Simulation summary

Cu2InSb [P-6m2] / PET-OMat-S (machine-learned potential) / unit cell volume 76.49 Å³ / number of atoms in the cell 4
MgO [Fm-3m] / vdW-DF / unit cell volume (Z = 4) 80.03 Å³ / volume per atom 10.00 Å³
IrBa2H5 [Pmn21] / r2SCAN meta-GGA / unit cell volume 263.4 Å³ / number of atoms in the cell 16
alpha′-V2NaO5 / SevenNet-l3i5 (machine-learned potential) / unit cell volume 214.2 Å³ / number of atoms in the cell 16
Ag3SbO4 [C2/c] / GGA-PBEsol / unit cell volume 489.3 Å³ / number of atoms in the cell 32
EuCdZn6Ni8C32N32 [I-4] / r2SCAN meta-GGA / unit cell volume (160 atoms) 2978 Å³
IrCuS2 [P21/m] / r²SCANh (remark: doubtful) / unit cell volume 146.7 Å³ / number of formula units Z 2
Co2TmGe2 [I4/mmm] / GGA-PBEsol / unit cell volume (Z = 2) 152.0 Å³ / volume per atom 15.20 Å³
Nb2TaN3 [P-62m] / GGA-PBEsol / unit cell volume 63.90 Å³ / number of atoms in the cell 6
HfNa2SeO6 [R-3] / MACE-MPA-0 (machine-learned potential) / unit cell volume (hexagonal axes) 340.8 Å³ / number of formula units Z 3
MoSeTe [P63mc] / PBE+D3(BJ) / unit cell volume 130.7 Å³ / number of atoms in the cell 6 / volume per atom 21.79 Å³
CuS2 [P42/mnm] / r2SCAN meta-GGA / unit cell volume (Z = 4) 268.4 Å³
HBO2 [Pna21] / r2SCAN meta-GGA / unit cell volume 108.0 Å³ / number of formula units Z 4
LuSF [P4/nmm] / r2SCAN meta-GGA / unit cell volume 91.92 Å³ / number of atoms in the cell 6 / volume per atom 15.32 Å³
MoVAlO7 [Pnma] / r²SCAN+U / unit cell volume (40 atoms) 561.6 Å³ / volume per atom 14.04 Å³
MgHg2Se2S [P1] / r2SCAN meta-GGA / unit cell volume (Z = 2) 325.9 Å³ / volume per atom 27.16 Å³